Calculated properties

PbFCl-type CaFCl by PBE0@PBE -> calculated minimum direct energy gap 8.127 eV
magnesium indium telluride (MgIn2Te4) (I-4) by r²SCAN+rVV10 -> crystallographic density Dx 5.15 g/cc, energy relative to the most stable decomposition products -11 meV per atom, E_coh 3.05 eV per atom [measured: MgIn2Te4 (β-Cu2HgI4 type, I-42m): density = 5.39 g/cm³]